Calculated properties

crystal & symmetry & functional & result \\
\hline
tetragonal GaSb & I$\bar{4}$m2 & PET-OMAD-S (machine-learned potential) & volume of the unit cell 91.49 Å³; number of formula units Z 2 \\
monoclinic Rb$_{4}$Ag$_{4}$BrF$_{15}$ & Cm & DFT (r2SCAN) & volume of the unit cell 912.0 Å³; number of atoms in the cell 48 \\
InAl5AsSb5 & P3m1 & DFT (PBEsol) & volume of the unit cell 349.4 Å³; number of formula units Z 1; volume per atom 29.11 Å³ \\
KTi3S6 & R-3, #148 & DFT (r2SCAN) & volume of the unit cell (hexagonal axes, 30 atoms) 729.6 Å³; volume per atom 24.32 Å³ \\